First-principles data

Q: What does DFT-r2SCAN give for Cr1 Fe1 La1 P2 [I-4m2]?
A: The site moments (Cr) is 1.88 μB, the site moments (Fe) is 1.73 μB and the site moments (P) is -0.07 μB.

Q: What does DFT-r2SCAN give for Hg3 Te5 Zn2 [I-4m2] (uniaxial [001] strain of +2.4%)?
A: The mean transverse strain is -0.914 %.